Simulation summary

At the r²SCAN+rVV10 level, Cu2Ba3Rb2Sb2S10 (space group C2/m, #12) shows a b-axis hole mass mh,b of 1.5 m_e, a mh* at 8° from [10−1] of 4.5 m_e and a mh* at 24° from [101] of 10 m_e.

According to DFT-r2SCAN, Ga4Pt3RuLa2 (space group P-4m2, #115) has a PDOS(EF) of lanthanum 5d orbitals per eV per atom of La of 0.66, a PDOS(EF) of lanthanum 4f orbitals per eV per atom of La of 0.086, a PDOS(EF) of ruthenium 4d orbitals per eV per atom of Ru of 0.44, a PDOS(EF) of platinum 5d orbitals per eV per atom of Pt of 0.20, a PDOS(EF) of gallium 4s orbitals per eV per atom of Ga of 0.043 and a PDOS(EF) of gallium 4p orbitals per eV per atom of Ga of 0.43.